CaCuO2 [P4/mmm] by Meep, on r2SCAN with the gap of HSE06 → wire-grid PER at 248 nm 9.8 dB, optical transmission through the wire-grid polarizer (WGP) at 248 nm 56 %
monoclinic TaTiPbRbS6 [P2_1/m, no. 11] by Meep, on r2SCAN with the gap of HSE06 → wire-grid PER at 248 nm 34.9 dB, optical transmission through the wire-grid polarizer (WGP) at 248 nm 44 %